{"compound": "rhombohedral Hf₂Mo₂O₁₀Ti", "space_group": "R3m", "method": "PBEsol", "remark": "doubtful: two programs disagree under PBEsol", "max. atomic spin moment m_s [Bohr magnetons]": 1.731}
{"compound": "triclinic F₄MoN₂", "space_group": "P1̄", "system": "uniaxial [100] strain of -1.6%", "method": "LDA+SOC", "max. atomic spin moment m_s [Bohr magnetons]": 1.679, "maximum absolute m_orb over all atomic sites [Bohr magnetons]": 0.183}